TiCo2NiSi4 in Pm was studied in SevenNet-0 (machine-learned potential), where its volume of the conventional unit cell (Z = 1) equals 103.0 Å³.